Calculated properties

| Compound | Space group | Case | Theory | Remark | Result |
|---|---|---|---|---|---|
| Sc3MgGa2 | P4/mmm | - | HSE | - | electronic DOS in a window of about ±0.2 eV centered on the Fermi energy 0.430 states/eV per atom |
| IrCu₄Ag | No. 156 | +1% uniaxial strain along [11-20] | AM05 | doubtful: the average over energy may be far from the value at the Fermi level itself, and can even change the other way | electronic DOS in a window of about ±0.2 eV centered on the Fermi energy 0.536 states/eV per atom |
| PuRh₂Si₂ | No. 139 | +1% biaxial strain in the (100) plane | TASK | not the ground state | electronic DOS in a window of about ±0.2 eV centered on the Fermi energy 0.917 states/eV per atom; spin polarisation of the electronic states near the Fermi level 63.08 %; highest spin magnetic moment among all atomic sites 5.344 μB |
| Co2NiCu | P4mm | - | DFT-LDA | - | electronic DOS in a window of about ±0.2 eV centered on the Fermi energy 1.024 states/eV per atom; mean magnitude of the group velocity on the Fermi surface 2.878 10⁵ m/s; spin polarisation of the electronic states near the Fermi level -59.02 %; highest spin magnetic moment among all atomic sites 1.523 μB; magnetocrystalline anisotropy energy E_MCA (positive favors an easy axis) -0.019 meV/atom; MCA energy density (+ easy axis, − easy plane) -0.292 MJ/m³ |
| BaHfAs2 | P63/mmc | - | GGA-PBEsol | - | electronic DOS in a window of about ±0.2 eV centered on the Fermi energy 0.198 states/eV per atom |
| Ta₂Nb₂CN₃ | No. 8 | -3% uniaxial strain along [100] | LAK | - | electronic DOS in a window of about ±0.2 eV centered on the Fermi energy 0.304 states/eV per atom |
| PdGeTe | No. 216 | - | HSE | - | electronic DOS in a window of about ±0.2 eV centered on the Fermi energy 0.103 states/eV per atom; Voigt–Reuss–Hill shear modulus 22.33 GPa; Young's modulus (Voigt–Reuss–Hill average) 61.85 GPa; elastic modulus C11 127.0 GPa; elastic modulus C12 71.13 GPa; elastic modulus C44 19.22 GPa |
| Cu₂Ag | No. 63 | on the lattice of Cu2In | DFT-LDA | - | electronic DOS in a window of about ±0.2 eV centered on the Fermi energy 0.317 states/eV per atom |
| 1T-palladium disulfide | - | - | vdW-DF2 | - | electronic DOS in a window of about ±0.2 eV centered on the Fermi energy 0.253 states/eV per atom; mean magnitude of the group velocity on the Fermi surface 2.911 10⁵ m/s |
| iridium | - | - | r²SCAN | - | electronic DOS in a window of about ±0.2 eV centered on the Fermi energy 0.894 states/eV per atom; mean magnitude of the group velocity on the Fermi surface 8.023 10⁵ m/s |
| PdFe₂CoNi | No. 99 | - | r²SCAN | - | electronic DOS in a window of about ±0.2 eV centered on the Fermi energy 0.652 states/eV per atom; spin polarisation of the electronic states near the Fermi level -57.18 %; highest spin magnetic moment among all atomic sites 3.197 μB |
| SrZn | No. 166 | - | DFT-LDA | - | electronic DOS in a window of about ±0.2 eV centered on the Fermi energy 0.867 states/eV per atom; mean magnitude of the group velocity on the Fermi surface 3.333 10⁵ m/s |